{"compound": "B2 RhAl", "space_group": "Pm-3m", "method": "GGA-PBEsol", "linear CTE α_avg (300 K) [10⁻⁶/K]": 8.595, "Grüneisen constant γ at 300 K": 1.943, "CP(T = 300 K) [J/(mol K)]": 45.44, "entropy S at T = 298.15 K [J/(mol K)]": 50.18}
{"compound": "Ru₂MnSb", "space_group": "Fm-3m", "method": "PBEsol, quasi-harmonic to first order, at constant pressure, with the electrons' part, if any", "isobaric heat capacity Cp at 300 K (PBEsol) [J/(mol K)]": 96.8}
{"compound": "RbBaGdH₆", "space_group": "P-6", "method": "PET-OMat, harmonic (on a structure that the potential relaxed and DFT didn't)", "edge ratio ν_high/ν_low of the lowest-lying vibrational band gap predicted by an ML potential (1 for a gapless spectrum)": 3.45, "vibrational zero-point energy calculated with a machine learning force field [meV/atom]": 104.3, "vibrational entropy at 298 K from a machine-learning potential [J/(mol K)]": 156.6, "harmonic heat capacity at 298 K by a learned potential [J/(mol K)]": 125.1}
{"compound": "CaNiN", "space_group": "P4₂/mmc", "system": "at: X", "method": "r2SCAN, harmonic, at constant volume", "molar heat capacity at constant volume at 298 K (harmonic, r²SCAN) [J/(mol K)]": 60.0}